[r2SCAN+rVV10] Ag2HgSnSe4 in I-42m: volume of the unit cell = 442.7 Å³, number of formula units Z = 2, volume per atom = 27.67 Å³
[r2SCAN] InMo3S3 in P6_3/m, no. 176: cell volume V = 291.2 Å³, number of atoms in the cell = 14
[PET-OMat-S (machine-learned potential)] Al3Ga2P3As2 in Cm, no. 8: unit cell volume = 438.3 Å³, number of formula units Z = 2
[PET-OMat-S (machine-learned potential)] In3P2As in Imm2, no. 44: volume of the unit cell = 329.6 Å³, number of atoms in the cell = 12
[HSE06] CsKLi2Sn2S4 in Cm: unit-cell volume = 585.6 Å³, number of formula units Z = 2
[r2SCAN] chalcopyrite MgGeP2: unit cell volume = 351.9 Å³, number of atoms in the cell = 16, volume per atom = 21.99 Å³
[r2SCAN] ScZnAlO4 in Imma, no. 74: conventional cell volume (28 atoms) = 297.7 Å³
[PET-OMat-S (machine-learned potential)] NaGaO2 in R-3m, no. 166: cell volume (hexagonal axes) = 128.7 Å³, number of formula units Z = 3
[PBEsol] Ta5Mo in Cmmm: cell volume V = 206.7 Å³, number of formula units Z = 2, volume per atom = 17.22 Å³
[MACE-MPA-0 (machine-learned potential)] Mn4Rh4Ir3PtSi4 in P-43m, no. 215: unit cell volume (16 atoms) = 217.8 Å³
[r2SCAN] In2FeCo9N3 in P-3m1, no. 164: unit cell volume = 163.3 Å³, number of formula units Z = 1, volume per atom = 10.89 Å³
[PBEsol] Cs2O8IBr in I-4m2: volume of the conventional unit cell = 506.3 Å³, number of formula units Z = 2
[r2SCAN+rVV10] Mn2Ga2S5 in P-3m1, no. 164: cell volume V = 177.6 Å³, number of formula units Z = 1
[MACE-MPA-0+D3(BJ) (machine-learned potential)] ScInAl2N4 in Pm: unit-cell volume = 99.54 Å³, number of atoms in the cell = 8
[PBE] CdZn5S5Se in P3m1, no. 156: unit cell volume (12 atoms) = 259.3 Å³
[PET-OMat-S (machine-learned potential)] TiTaIrNi5 in Pmm2: cell volume V (Z = 1) = 100.4 Å³
[r2SCAN] MgNiAs in Pnma, no. 62: cell volume (Z = 4) = 179.4 Å³, volume per atom = 14.95 Å³
[r2SCAN+SOC] In2B3As2Sb3 in R3m: cell volume (hexagonal axes) = 659.1 Å³, number of atoms in the cell = 30
[rVV10] Si3O4 in P2_1/c, no. 14: volume of the conventional unit cell (14 atoms) = 143.8 Å³, volume per atom = 10.27 Å³
[PBE] TlBi2 in P6/mmm, no. 191: unit-cell volume (Z = 1) = 97.84 Å³
[optB86b-vdW] CeSi in Pnma, no. 62: conventional cell volume = 184.0 Å³, number of formula units Z = 4
[PBEsol] Ge3Si3C4 in R3m, no. 160: cell volume V (hexagonal axes) = 384.2 Å³, number of formula units Z = 3, volume per atom = 12.81 Å³
[r2SCAN+U] BaMn2(AsO4)2 in R-3: unit-cell volume (hexagonal axes) = 529.6 Å³, number of atoms in the cell = 39
[PET-MAD-S 1.6 (machine-learned potential)] Ag3SnF7 in R3m, no. 160: conventional cell volume (hexagonal axes) = 460.4 Å³, number of formula units Z = 3, volume per atom = 13.95 Å³
[r2SCAN] RhPt2Cu4Ni in I4/mmm, no. 139: unit-cell volume (Z = 2) = 203.7 Å³
[r2SCAN] CaGe3 in Cmcm, no. 63: unit-cell volume = 351.0 Å³, number of atoms in the cell = 16, volume per atom = 21.94 Å³
[rev-vdW-DF2] Co2HfSi2 in I4/mmm, no. 139: unit cell volume = 131.9 Å³, number of atoms in the cell = 10, volume per atom = 13.19 Å³
[PET-OMAD-S (machine-learned potential)] NbPt2Pd6 in C2/m: volume of the conventional unit cell (Z = 2) = 266.7 Å³
[PET-OMAD-S (machine-learned potential)] In3Ga5P6As2 in R3m, no. 160: unit cell volume (hexagonal axes) = 1090 Å³, number of atoms in the cell = 48
[HSE06] HgHfO3 in R-3c: volume of the unit cell (hexagonal axes) = 391.0 Å³, number of atoms in the cell = 30, volume per atom = 13.03 Å³
[rev-vdW-DF2] CdTe in R-3m, no. 166: cell volume (hexagonal axes, Z = 6) = 391.0 Å³
[r2SCAN] vacancy-ordered double perovskite Cs2PbCl6: cell volume (Z = 4) = 1173 Å³